Computed values

| formula | space group | method | R at λ = 450 nm [%] | R at λ = 550 nm [%] | R at λ = 633 nm [%] | R at λ = 650 nm [%] |
|---|---|---|---|---|---|---|
| AgInSr | Pnma | r2SCAN meta-GGA | 62 | 64 | 61 | 60 |
| Pd4Ag3 | I4/mmm | r2SCAN meta-GGA | 56 | 62 | 64 | 64 |
| As₃Ca₂Sn₂ | C2/m | r²SCAN+rVV10 | 40 | 38 | 37 | 38 |
| Ca2Ni7AlP3 | I-4m2 | r2SCAN meta-GGA | 47 | 53 | 55 | 56 |
| Sc4Ru2GaSn | R-3m | r2SCAN meta-GGA | 46 | 43 | 39 | 39 |
| MgRu₅Ti₄ | P4/mmm | r2SCAN meta-GGA | 60 | 59 | 55 | 55 |
| BPd₆Y₂ | Fm3̄m | r2SCAN meta-GGA | 51 | 49 | 52 | 53 |
| CdRuY₄ | F4̄3m | r2SCAN meta-GGA | 59 | 58 | 51 | 50 |
| CeSn₃ | Pm3̄m | r2SCAN meta-GGA | 65 | 70 | 70 | 70 |
| AlFe₂V | P4/mmm | r2SCAN meta-GGA | 59 | 59 | 60 | 60 |
| Al₃PtSr₂ | P6₃/mmc | r2SCAN meta-GGA | 51 | 50 | 48 | 48 |
| BRu₆Zr₂ | Fm3̄m | r2SCAN meta-GGA | 51 | 57 | 52 | 51 |